| Crystal | Space group | Functional | Result |
|---|---|---|---|
| PbFCl-type EuBrF | P4/nmm | r2SCAN meta-GGA | volume of the unit cell (Z = 2) 129.1 Å³; volume per atom 21.51 Å³ |
| tetragonal lanthanum tantalate | I41/a | MACE-MPA-0+D3(BJ) (machine-learned potential) | volume of the unit cell 339.2 Å³; number of atoms in the cell 24 |
| orthorhombic Fr3CsBr4Cl4 | Amm2 | PET-MAD-S 1.6 (machine-learned potential) | volume of the unit cell 980.6 Å³; number of formula units Z 2 |
| rhombohedral ScHfPt6 | R-3m | r2SCAN meta-GGA | volume of the unit cell (hexagonal axes) 766.6 Å³; number of atoms in the cell 48; volume per atom 15.97 Å³ |
| orthorhombic Mo6B3C | Amm2 | HSE12 | volume of the unit cell (Z = 2) 219.9 Å³ |
| orthorhombic silver thiophosphate | Pmn21 | HSE06 hybrid DFT | volume of the unit cell 351.9 Å³; number of formula units Z 2; volume per atom 21.99 Å³ |
| tetragonal copper chromite | I41/amd | r2SCAN meta-GGA | volume of the unit cell 281.1 Å³; number of formula units Z 4 |
| hexagonal silicon carbide | P-6m2 | DFT (PBE) | volume of the unit cell 18.27 Å³; number of atoms in the cell 2 |